ScGaO3 [Cm] was studied in MACE-MPA-0 (machine-learned potential), where its unit-cell volume (20 atoms) equals 234.3 Å³ and its volume per atom equals 11.72 Å³.
Within DFT-r2SCAN, Zn4Ni4Co4ZrHf3 [No. 215] is found to have a unit-cell volume of 214.9 Å³ and a number of formula units Z of 1.
MgPb3O4 [No. 123] was studied in DFT (LDA), where its unit-cell volume equals 126.9 Å³, its number of formula units Z equals 1 and its volume per atom equals 15.86 Å³.
Within r2SCAN+rVV10, Cd5S4Se [No. 82] is found to have a unit-cell volume of 513.3 Å³, a number of formula units Z of 2 and a volume per atom of 25.66 Å³.
TaAlO4 [No. 109] was studied in DFT-PBE, where its unit-cell volume equals 254.2 Å³, its number of atoms in the cell equals 24 and its volume per atom equals 10.59 Å³.
Within DFT-r2SCAN, Ga2Mg3O6 [No. 51] is found to have a unit-cell volume (22 atoms) of 217.6 Å³.
Within DFT-PBE, Ag8SiS6 [No. 33] (remark: it relaxed far from the starting structure) is found to have a unit-cell volume of 1232 Å³ and a number of atoms in the cell of 60.
Within r2SCAN+U, CuSiO3 [P21/m] is found to have a unit-cell volume (20 atoms) of 229.0 Å³.
Within PET-OMat-S+D3(BJ) (machine-learned potential), Hf3Se3S2Te [No. 1] is found to have a unit-cell volume (9 atoms) of 220.2 Å³.
Within PBE+D3(BJ), AlB7N6Sb2 [No. 6] is found to have a unit-cell volume (Z = 1) of 208.9 Å³ and a volume per atom of 13.06 Å³.
Within DFT-r2SCAN, SrAg2Si2 [I4/mmm] is found to have a unit-cell volume (10 atoms) of 202.1 Å³.
AuRhIrLa2 [No. 6] was studied in MACE-MPA-0 (machine-learned potential), where its unit-cell volume (Z = 1) equals 118.3 Å³ and its volume per atom equals 23.66 Å³.
Within DFT-r2SCAN, TaScO4 [No. 4] is found to have a unit-cell volume of 131.4 Å³, a number of atoms in the cell of 12 and a volume per atom of 10.95 Å³.
Within SOGGA, In3AgAs2Se2 [No. 115] is found to have a unit-cell volume of 220.0 Å³, a number of formula units Z of 1 and a volume per atom of 27.50 Å³.
Al3Ga2N5 [No. 160] was studied in PET-OMAD-S (machine-learned potential), where its unit-cell volume (hexagonal axes) equals 325.5 Å³ and its number of formula units Z equals 3.
Cd4PTe2Br [No. 25] was studied in DFT-PBEsol, where its unit-cell volume equals 254.3 Å³, its number of formula units Z equals 1 and its volume per atom equals 31.79 Å³.